crystal; space group; method; remark; magnetic moment [μB/formula unit]
tetrahedrite Cu12Sb4S13; -; rVV10; -; 0.00
Ta2CrMn2Fe; C2/m; PBEsol; another spin order may be lower; 2.31
La3CuO6; P2/m; r2SCAN; -; 0.00
Ga(NO2)(NO3)4; I-4; r2SCAN+rVV10; -; 0.00
PdAuPb4; I422; r2SCAN; -; 0.00
Ca2Cr2O5; Ima2; r2SCAN+U+rVV10; -; 0.00
cubic BiSbP6; #198; r2SCAN; -; 0.00
BaFe2O3; I41/amd; HSE06; -; 0.00
orthorhombic SrAl2C2; #38; r2SCAN; -; 0.00
cubic Fe3As; #221; MS-B86bl; -; 7.70
orthorhombic NaFeO2 (sodium ferrite); #33; r2SCAN+U; -; 0.00
cubic Mn3Ir; #221; WC; -; 10.63
KY2FeO6; R-3; PBEsol+SOC; another spin order may be lower; 3.00
monoclinic La2WO5(O2); #14; r2SCAN+rVV10; -; 0.00
CrFeCo4Ge2; R-3m; PBEsol; another spin order may be lower; 9.93
B20 manganese monogermanide; -; PBE; other calculations of this phase find no net moment; 2.00
rhombohedral SrSn4; #166; r2SCAN+rVV10; -; 0.00
rhombohedral Y6ZrN7; #148; r2SCAN; -; 0.00
orthorhombic Sc3Mn2IrSnGe2; #38; BLYP; another spin order may be lower; 6.07
orthorhombic CuMnPO4; #63; r2SCAN+U; -; 0.00
monoclinic PbZn5P2Br6; #6; r2SCAN+rVV10; -; 0.00
tetragonal Ti2CrIn; #123; r2SCAN; -; 0.00
monoclinic Er(OH)Se; #14; r2SCAN+rVV10; 4f moments left out; 0.00
tetragonal Sm2Pt2Cd; #127; PBE; 4f moments left out; 0.00
orthorhombic BaMgHF3; #36; r2SCAN+rVV10; -; 0.00
tetragonal Fe2Co4GaSi; #123; r2SCAN; -; 10.95
B2Te2O9; Pnnn; HSE06; -; 0.00
orthorhombic LiTiNbN3; #44; r2SCAN; -; 0.00
rhombohedral Fe6Co; #166; r2SCAN; -; 17.5
trigonal K2Al2As2O7; #164; r2SCAN; -; 0.00
MgMoF6; P-31c; r2SCAN; other calculations of this phase find no net moment; 2.0
monoclinic EuZrC4; #12; PBEsol; another spin order may be lower; 6.55